PBE+D3(BJ) predicts that MoReS4 in P-3m1 (at 4 GPa) has an electronic density of states near the Fermi level (within about 0.4 eV) of 0.427 states/eV per atom.